Calculated properties

Calculations on Ti3Al3CN5 (P3m1) with PBEsol yield a unit cell volume (Z = 1) of 107.9 Å³.
With PBE, we obtain for Hf$_2$Ti$_3$SiCN$_3$ (No. 44) a cell volume of 260.1 Å³ and a number of atoms in the cell of 20.
Calculations on BaSrYVO$_6$ (No. 82) with PBEsol yield a unit cell volume (20 atoms) of 267.7 Å³.
Calculations on Hg$_2$AlPSe$_2$ (No. 44) with HSE06 yield a unit cell volume (Z = 2) of 309.8 Å³.
Calculations on Tl$_2$CrS$_3$ (No. 15) with r²SCAN+rVV10 yield a volume of the conventional unit cell of 590.6 Å³ and a number of atoms in the cell of 24.
Calculations on TaRu7 (Fm-3m) with mBEEF yield a conventional cell volume of 439.2 Å³, a number of formula units Z of 4 and a volume per atom of 13.73 Å³.
With PBEsol, we obtain for In$_3$PAsSb (No. 44) a volume of the unit cell (12 atoms) of 351.2 Å³ and a volume per atom of 29.27 Å³.
Calculations on MoSe$_3$ (molybdenum triselenide) (No. 74) with PBEsol yield a conventional cell volume of 353.2 Å³ and a number of formula units Z of 4.
With MACE-MPA-0 (machine-learned potential), we obtain for Ca$_3$Zn$_2$Ga (No. 164) a unit cell volume (12 atoms) of 299.2 Å³.
Calculations on Pb4SSe2Te (P4/mmm) with r2SCAN yield a unit cell volume of 242.0 Å³ and a number of atoms in the cell of 8.
With r2SCAN, we obtain for BaIn2O4 (Fd-3m) a volume of the conventional unit cell (56 atoms) of 899.9 Å³.
Calculations on chalcopyrite BeSiAs$_2$ with r²SCAN+rVV10 yield a volume of the unit cell (Z = 4) of 300.6 Å³.
With PBEsol, we obtain for otavite (cadmium carbonate) (No. 167) a unit-cell volume (hexagonal axes) of 344.7 Å³ and a number of formula units Z of 6.
With MACE-MPA-0 (machine-learned potential), we obtain for fergusonite yttrium niobate (No. 15) a volume of the unit cell (Z = 4) of 308.8 Å³.
With PBEsol, we obtain for Ba$_2$ZnO$_3$ (No. 71) a unit cell volume (Z = 2) of 199.2 Å³.
Calculations on stannite copper manganese tin selenide (No. 121) with PBEsol yield a unit cell volume of 366.6 Å³ and a number of atoms in the cell of 16.